First-principles data

Crystal	Space group	Method	Remark	Result
MgNbPt	F-43m, cubic	r2SCAN meta-GGA	-	unit cell volume (Z = 4) 234.2 Å³
Ba2F2K2Nb10O17Zr2	I4/mmm, tetragonal	r2SCAN meta-GGA	-	unit cell volume 970.9 Å³; number of atoms in the cell 70
tetragonal ZrOS	P4/nmm	DFT (PBE)	-	unit cell volume (Z = 2) 83.32 Å³; volume per atom 13.89 Å³
TiW2B4	Immm	r2SCAN meta-GGA	-	unit cell volume 133.4 Å³; number of atoms in the cell 14
Ge5Si10Sn	P1, triclinic	DFT (PBE)	-	unit cell volume 357.4 Å³; number of formula units Z 1
KLa2O6Pa	P-3m1, trigonal	r2SCAN meta-GGA	-	unit cell volume 161.0 Å³; number of formula units Z 1; volume per atom 16.10 Å³
F8FeSb2	C2/m, monoclinic	PET-OMat-S (machine-learned potential)	-	unit cell volume 347.1 Å³; number of formula units Z 2
SnMo2O8	C2	vdW-DF3-opt2	-	unit cell volume 284.2 Å³; number of formula units Z 2; volume per atom 12.92 Å³
TaPdAu2	P21/m	r2SCAN meta-GGA	-	unit cell volume 134.7 Å³; number of formula units Z 2; volume per atom 16.84 Å³
AlInO3	Cm, monoclinic	DFT (PBEsol)	-	unit cell volume (20 atoms) 221.9 Å³
LaNiO3	R-3c	SevenNet-0 (machine-learned potential)	-	unit cell volume (hexagonal axes) 352.1 Å³; number of formula units Z 6
GeNi2Si	Pmm2, orthorhombic	SevenNet-0 (machine-learned potential)	doubtful	unit cell volume 50.05 Å³; number of formula units Z 1
ClHZr	R-3m, rhombohedral	r²SCAN+rVV10	-	unit cell volume (hexagonal axes, Z = 6) 272.7 Å³
MnSn2	I4/mcm	optB88-vdW	-	unit cell volume 241.9 Å³; number of atoms in the cell 12
CuTiZn2	P4/mmm, tetragonal	r2SCAN meta-GGA	-	unit cell volume 57.04 Å³; number of formula units Z 1
Pb3S4Sn	Cmmm, orthorhombic	DFT (PBEsol)	-	unit cell volume (16 atoms) 403.2 Å³
Ga3InN4	Pm-3m, cubic	DFT (PBEsol)	-	unit cell volume 82.88 Å³; number of atoms in the cell 8
Am3FeO6	Cmc21, orthorhombic	r²SCAN+U	-	unit cell volume 578.4 Å³; number of formula units Z 4; volume per atom 14.46 Å³
Sr2PdPtGe6	Amm2	HSE06 hybrid DFT	-	unit cell volume 411.9 Å³; number of atoms in the cell 20
Ge6NbSi4Sn	C222, orthorhombic	DFT (PBE)	-	unit cell volume 571.9 Å³; number of formula units Z 2
Mg2Hg2S3Se	R-3m	PET-OMat-S (machine-learned potential)	-	unit cell volume (hexagonal axes) 493.4 Å³; number of formula units Z 3; volume per atom 20.56 Å³
iridarsenite (iridium diarsenide)	-	revTPSS	-	unit cell volume 208.7 Å³; number of formula units Z 4
Fe6Ni7Pt	P4/mmm, tetragonal	EAM (force field)	-	unit cell volume (Z = 1) 160.5 Å³
AlGaN4Y2	P2/m, monoclinic	PET-OMAD-S (machine-learned potential)	-	unit cell volume 92.01 Å³; number of formula units Z 1; volume per atom 11.50 Å³